Computed values

## HfNbMnFe (F-43m)
hybrid DFT (HSE06) results
unit cell volume: 233.4 Å³
number of formula units Z: 4